Calculated properties

| formula | space group | system | method | volume per atom [Å³ per atom] |
|---|---|---|---|---|
| B₂SbAs | Cm | Cm order with 56% unlike pairs | r2SCAN | 15.8 |
| SnGe₂Se₂Te | Cmc2₁ | - | r2SCAN | 28.5 |